Calculated properties

## C6H12N2NiO6 in P21, (100) surface, ending in H (out of CH2) over half a plane of H, OH (out of COH), C (out of COH), half a plane of H, CH (out of CH2), C, H and N
r²SCAN+U+rVV10 results
outer atoms move out from slab middle (H): -0.03 Å

## WFeB(001) in Pnma, No. 62, Fe termination above B
r²SCAN results
outer atoms move out from slab middle (Fe): 0.03 Å

## BaMg5Bi4 in P-3m1, (10-12) surface, ending in Mg over Mg and Bi
r²SCAN+rVV10 results
outer atoms move out from slab middle (Mg): -0.43 Å

## Gd6IrO12 in R-3, (11-20) surface, ending in Gd over O
r²SCAN results
outer atoms move out from slab middle (Gd): -0.20 Å

## BiMg$_{2}$VO$_{6}$(100) in Pnma, No. 62, O termination above O and V
r²SCAN results
outer atoms move out from slab middle (O): 0.03 Å

## KPr(SO$_{4}$)$_{2}$(010) in P-1, No. 2, O termination above O and K
r²SCAN results
outer atoms move out from slab middle (O): -0.10 Å

## Ca$_{2}$P$_{2}$Se$_{6}$(011) in P2$_{1}$/c, No. 14, CaSe termination above Se
r²SCAN results
outer atoms move out from slab middle (Ca): -0.66 Å
outer atoms move out from slab middle (Se): 0.08 Å

## cubic Laves phase SrPd2 in Fd-3m, (100) surface, ending in half a plane of Sr over 2 Pd
r²SCAN results
outer atoms move out from slab middle (Sr): -0.15 Å

## hcp Cd in P63/mmc, (10-10) surface, ending in Cd over Cd
r²SCAN results
outer atoms move out from slab middle (Cd): 0.02 Å

## YRh2Ge2 in I4/mmm, (101) surface, ending in half a plane of Y over Rh
r²SCAN results
outer atoms move out from slab middle (Y): -0.34 Å

## Sr2FeSbO6 in I4/m, (100) surface, ending in 2 O over Sr2FeSbO2
r²SCAN+U results
outer atoms move out from slab middle (O): -0.12 Å

## AuSeO$_{3}$(010) in P-1, No. 2, Se termination above O
r²SCAN+rVV10 results
outer atoms move out from slab middle (Se): -0.08 Å

## triclinic rubidium niobate(01-1), a half layer of Rb termination above O
r²SCAN results
outer atoms move out from slab middle (Rb): -0.06 Å

## TiIr(111) in Pm-3m, No. 221, a half layer of Ir termination above Ti
r²SCAN results
outer atoms move out from slab middle (Ir): -0.34 Å

## Ca2ScGaTe5 in Cmc21, (010) surface, ending in Te over Te
r²SCAN+rVV10 results
outer atoms move out from slab middle (Te): -0.10 Å

## LuCo$_{2}$Ge$_{2}$(001) in I4/mmm, No. 139, a half layer of Lu termination above Ge
r²SCAN results
outer atoms move out from slab middle (Lu): -0.54 Å